At the r2SCAN level, SnRh<sub>5</sub>Y<sub>2</sub>B<sub>2</sub> in P4/mbm, no. 127 shows an energy above hull of 0.0 meV/atom, a cohesive energy of 5.98 eV/atom, a states at Fermi level of 0.19 per eV per atom, an unenhanced Sommerfeld coefficient of 4.6 mJ/(mol K²), a density of 9.36 g/cm³ and a formation energy with spin-orbit coupling of -0.863 eV/atom.

According to r²SCAN+rVV10, K<sub>4</sub>FrH<sub>5</sub> in C2/m, no. 12 has a vibrational entropy (50 K) of 55 J/(mol K), a vibrational entropy (100 K) of 122 J/(mol K), a vibrational entropy (200 K) of 214 J/(mol K), a vibrational entropy (298 K) of 283 J/(mol K), a vibrational entropy (600 K) of 431 J/(mol K) and a vibrational entropy (1000 K) of 552 J/(mol K).

At the r2SCAN level, Zr4CON2 in P2/m shows an energy above hull of 48 meV/atom, a cohesive energy of 7.28 eV/atom, a states at Fermi level of 0.28 per eV per atom, an unenhanced Sommerfeld coefficient of 5.20 mJ/(mol K²) and a density of 7.08 g/cm³.

At the r²SCAN+rVV10 level, amorphous germanium-silicon-tellurium (20 at.% Ge, 22 at.% Si and 58 at.% Te) (remark: a learned potential made the glass) shows a vibrational entropy at 300 K of 5.03 k_B per atom and a zero-point energy of 28.2 meV/atom.

According to PBEsol, GaCdPt<sub>2</sub> in P4/mmm, no. 123 has a lowest optical phonon at the zone centre (negative if imaginary) of 60.42 cm⁻¹, a mean linear thermal expansion coefficient at 300 K of 12.85 10⁻⁶/K, a mean Grüneisen parameter at 300 K of 2.671, a heat capacity at constant pressure at 300 K of 100.36 J/(mol K) and an entropy at 298.15 K of 164.92 J/(mol K).

According to PBEsol+DMFT, the (110) Al<sub>2</sub>NiPt surface in Fm-3m, no. 225 (4.2 Å film) has an electronic heat capacity coefficient γ of 7.988 mJ/(mol K²).

At the PBEsol+DMFT level, IrRu<sub>5</sub>CrTi in Amm2, no. 38 (at 16 GPa) shows an electronic heat capacity coefficient γ of 21.280 mJ/(mol K²).

According to r2SCAN, CdMg<sub>3</sub>O<sub>4</sub> in Pmn2<sub>1</sub>, no. 31 has an isochoric heat capacity (50 K) of 20.0 J/(mol K), an isochoric heat capacity (100 K) of 53.6 J/(mol K), an isochoric heat capacity (200 K) of 115.2 J/(mol K), an isochoric heat capacity (298 K) of 150.4 J/(mol K), an isochoric heat capacity (600 K) of 184.8 J/(mol K) and an isochoric heat capacity (1000 K) of 194.4 J/(mol K).

According to r2SCAN, Sn<sub>3</sub>Mg<sub>5</sub>K<sub>2</sub> in I4/mmm, no. 139 has an energy above hull of 0.0 meV/atom, a cohesive energy of 2.28 eV/atom, a states at Fermi level of 0.29 per eV per atom, an unenhanced Sommerfeld coefficient of 6.8 mJ/(mol K²), a density of 3.20 g/cm³ and a formation energy with spin-orbit coupling of -0.275 eV/atom.

According to r²SCAN, quasi-harmonic to first order, at constant pressure, with the electrons' part, if any, RuTa<sub>5</sub> in C2/m, no. 12 has a heat capacity at constant pressure at 300 K by r2SCAN of 147.6 J/(mol K).

According to PBEsol+DMFT, Ni12In2AlGa in I4/mmm, #139 (biaxially strained by -2.4% in the (001) plane, cell otherwise fixed) has an electronic heat capacity coefficient γ of 82.16 mJ/(mol K²).

At the r2SCAN level, CoTa<sub>2</sub>P in P2<sub>1</sub>/m, no. 11 shows an energy above hull of 21 meV/atom, a cohesive energy of 6.68 eV/atom, a states at Fermi level of 0.47 per eV per atom, an unenhanced Sommerfeld coefficient of 4.40 mJ/(mol K²), a density of 13.18 g/cm³ and a formation energy with spin-orbit coupling of -0.673 eV/atom.

According to r2SCAN, BaNaBO<sub>3</sub> in C2/m, no. 12 has an isochoric heat capacity (50 K) of 24.6 J/(mol K), an isochoric heat capacity (100 K) of 60.6 J/(mol K), an isochoric heat capacity (200 K) of 92.4 J/(mol K), an isochoric heat capacity (298 K) of 108.6 J/(mol K), an isochoric heat capacity (600 K) of 132.6 J/(mol K) and an isochoric heat capacity (1000 K) of 142.2 J/(mol K).

According to r2SCAN, ZrSc<sub>2</sub>Si<sub>2</sub> in P4/mbm, no. 127 has an energy above hull of 110 meV/atom, a cohesive energy of 5.37 eV/atom, a states at Fermi level of 0.71 per eV per atom, an unenhanced Sommerfeld coefficient of 8.40 mJ/(mol K²) and a density of 4.11 g/cm³.

According to r²SCAN+U, Au<sub>2</sub>PdNiO<sub>4</sub> in C2/m, no. 12 has an energy above hull of 0.0 meV/atom, a states at Fermi level of 0.06 per eV per atom, an unenhanced Sommerfeld coefficient of 1.20 mJ/(mol K²), a density of 10.37 g/cm³ and a formation energy with spin-orbit coupling of -0.662 eV/atom.

At the r2SCAN level, Ga<sub>2</sub>InPt<sub>9</sub> in P4/mmm, no. 123 shows an energy above hull of 17 meV/atom, a cohesive energy of 5.38 eV/atom, a states at Fermi level of 0.70 per eV per atom, an unenhanced Sommerfeld coefficient of 19.7 mJ/(mol K²), a density of 18.12 g/cm³ and a formation energy with spin-orbit coupling of -0.421 eV/atom.

According to r²SCAN+rVV10, amorphous C46Si35B11N8 at 2.866 g/cm³ (remark: a learned potential made the glass) has a vibrational entropy at 300 K of 1.088 k_B per atom and a zero-point energy of 114 meV/atom.

At the r²SCAN+rVV10 level, GdSbSe in P4/nmm, no. 129 shows an energy above hull of 0.0 meV/atom, a cohesive energy of 4.83 eV/atom, a states at Fermi level of 0.017 per eV per atom, an unenhanced Sommerfeld coefficient of 0.12 mJ/(mol K²), a density of 7.77 g/cm³ and a formation energy with spin-orbit coupling of -1.565 eV/atom.

At the PBEsol+DMFT level, PtNbSe<sub>2</sub>Te<sub>2</sub> in P-3m1, no. 164 shows an electronic heat capacity coefficient γ of 8.364 mJ/(mol K²).

At the r2SCAN level, AlLu in Pm-3m, no. 221 shows a mean linear thermal expansion coefficient at 300 K of 12.84 10⁻⁶/K, a mean Grüneisen parameter at 300 K of 1.514, a heat capacity at constant pressure at 300 K of 48.16 J/(mol K) and an entropy at 298.15 K of 71.96 J/(mol K).

According to PBEsol+DMFT, C15 TiCo2 in Fd-3m (+1% biaxial strain in the (110) plane) has an electronic heat capacity coefficient γ of 15.360 mJ/(mol K²).

At the r2SCAN level, Pt<sub>4</sub>Mg<sub>4</sub>Ca<sub>3</sub> in Immm, no. 71 shows an energy above hull of 45 meV/atom, a cohesive energy of 4.09 eV/atom, a states at Fermi level of 0.34 per eV per atom, an unenhanced Sommerfeld coefficient of 8.7 mJ/(mol K²), a density of 7.14 g/cm³ and a formation energy with spin-orbit coupling of -0.796 eV/atom.

At the r2SCAN level, NiCoFeMo in I-4m2, no. 119 shows an energy above hull of 205 meV/atom, a cohesive energy of 4.84 eV/atom, a states at Fermi level of 0.69 per eV per atom, an unenhanced Sommerfeld coefficient of 6.52 mJ/(mol K²) and a density of 9.39 g/cm³.

According to r²SCAN+U, MnOF in Pm, no. 6 has an energy above hull of 39 meV/atom, a states at Fermi level of 0.06 per eV per atom, an unenhanced Sommerfeld coefficient of 0.42 mJ/(mol K²) and a density of 4.47 g/cm³.

According to r2SCAN, In<sub>4</sub>MgLaO<sub>8</sub> in R3m, no. 160 has an energy above hull of 108 meV/atom, a cohesive energy of 4.91 eV/atom, a states at Fermi level of 0.11 per eV per atom, an unenhanced Sommerfeld coefficient of 3.6 mJ/(mol K²) and a density of 6.27 g/cm³.

According to r2SCAN, TiNb2AlB8 in P6/mmm has an energy above hull of 23 meV/atom, a cohesive energy of 6.56 eV/atom, a states at Fermi level of 0.21 per eV per atom, an unenhanced Sommerfeld coefficient of 6.0 mJ/(mol K²) and a density of 5.41 g/cm³.

At the PBEsol level, antiperovskite SnSr<sub>3</sub>O in Pm-3m, no. 221 shows a mean linear thermal expansion coefficient at 300 K of 15.15 10⁻⁶/K, a mean Grüneisen parameter at 300 K of 1.501, a heat capacity at constant pressure at 300 K of 121.10 J/(mol K) and an entropy at 298.15 K of 195.35 J/(mol K).

According to a learned potential, harmonic, at constant volume, on a structure that the potential relaxed and DFT didn't, molybdenum dioxydifluoride (MoO<sub>2</sub>F<sub>2</sub>) in R3c, no. 161 has a harmonic heat capacity at 298 K by a learned potential of 92.5 J/(mol K).

According to r2SCAN, ZnAuY in Pnma, no. 62 has an energy above hull of 0.0 meV/atom, a cohesive energy of 3.75 eV/atom, a states at Fermi level of 0.61 per eV per atom, an unenhanced Sommerfeld coefficient of 4.29 mJ/(mol K²), a density of 9.58 g/cm³ and a formation energy with spin-orbit coupling of -0.782 eV/atom.

At the r²SCAN+U+rVV10 level, NiK<sub>2</sub>Br<sub>6</sub> in Fm-3m, no. 225 shows an energy above hull of 110 meV/atom, a states at Fermi level of 0.50 per eV per atom, an unenhanced Sommerfeld coefficient of 10.62 mJ/(mol K²) and a density of 4.08 g/cm³.

At the r2SCAN level, LaCa<sub>2</sub>Sr<sub>6</sub> in P-1, no. 2 shows an energy above hull of 37 meV/atom, a cohesive energy of 2.07 eV/atom, a states at Fermi level of 0.80 per eV per atom, an unenhanced Sommerfeld coefficient of 16.92 mJ/(mol K²) and a density of 2.70 g/cm³.

At the r2SCAN level, VCu<sub>2</sub>Te<sub>3</sub> in C2/m, no. 12 shows an energy above hull of 35 meV/atom, a cohesive energy of 3.52 eV/atom, a states at Fermi level of 0.29 per eV per atom, an unenhanced Sommerfeld coefficient of 4.14 mJ/(mol K²), a density of 6.70 g/cm³ and a formation energy with spin-orbit coupling of -0.301 eV/atom.